DFT results

compound & symmetry & theory & states at the Fermi level [per eV per atom] \\
\hline
Ca$_2$ZrPt$_7$P$_3$ & #119 & r2SCAN meta-GGA & 0.33 \\
Hg$_2$SiF$_5$ & #8 & r2SCAN+rVV10 & 0.047 \\
Fe$_5$Co$_3$ & #166 & r2SCAN meta-GGA & 0.24 \\
Zr$_3$PdIn$_4$ & #123 & r2SCAN meta-GGA & 0.45 \\
Ba$_3$Pd$_2$Sn$_4$ & #12 & r2SCAN meta-GGA & 0.51 \\
La2Cu3Si5 & Ibam & r2SCAN meta-GGA & 0.28 \\
Au$_7$Zn$_2$Ga$_2$ & #44 & r2SCAN meta-GGA & 0.28 \\
TiV2Rh9 & P4/mmm & r2SCAN meta-GGA & 0.55 \\
V$_2$RuC & #166 & r2SCAN meta-GGA & 0.69 \\
ScMoMn$_4$ & #216 & r2SCAN meta-GGA & 0.95 \\
Ca$_2$Au$_3$Sb & #69 & r2SCAN meta-GGA & 0.36 \\
La$_3$Zn$_3$Ga$_8$ & #12 & r2SCAN meta-GGA & 0.34 \\
Ti$_4$Sb$_2$P & #55 & r2SCAN meta-GGA & 0.80 \\
Ba2Ge2Bi & Cmmm & r2SCAN+rVV10 & 0.42 \\
Na$_2$CuSb$_2$ & #12 & r2SCAN+rVV10 & 0.29 \\
ordered HfPdCuIn$_{0.5}$Ga$_{0.5}$ & #115 & r2SCAN meta-GGA & 0.34 \\
Ag$_2$MnV$_2$Se$_6$ & #12 & r2SCAN meta-GGA & 0.097 \\
Y$_2$NiRh$_3$Ge$_4$ & #115 & r2SCAN meta-GGA & 0.45 \\
Y$_4$Cu$_3$Ag & #47 & r2SCAN meta-GGA & 0.54 \\
YZnGe & #194 & r2SCAN meta-GGA & 0.18 \\
TiTaN & #123 & r2SCAN meta-GGA & 0.33 \\
Sr$_2$Mg$_6$Si$_3$ & #189 & r2SCAN meta-GGA & 0.31 \\
Co$_2$Ga & #62 & r2SCAN meta-GGA & 0.36 \\
NiPtAl$_2$ & #123 & r2SCAN meta-GGA & 0.40 \\
NiBi$_2$ & #12 & r2SCAN meta-GGA & 0.46 \\
Sc3GeC & Pm-3m & r2SCAN meta-GGA & 0.47 \\
La$_2$Ir$_2$Si & #15 & r2SCAN meta-GGA & 0.59 \\
La$_2$NiZn$_3$Ge$_4$ & #115 & r2SCAN meta-GGA & 0.33 \\
Ti$_2$RhGe$_2$ & #12 & r2SCAN meta-GGA & 0.69 \\
Ca$_2$Ir$_3$PdGe$_4$ & #115 & r2SCAN meta-GGA & 0.57 \\
Sc$_5$TiAu$_4$ & #123 & r2SCAN meta-GGA & 0.68 \\
YCuGa$_3$ & #107 & r2SCAN meta-GGA & 0.24 \\